Computed values

Q: What does Boltzmann transport in two models of scattering (r2SCAN's bands fitted to HSE06's, with spin-orbit coupling) give for ThOTe (P4/nmm) (temperature: 600, bands: hse06, doping: 20)?
A: The two-signed thermopower at 600 K is -12 uV/K.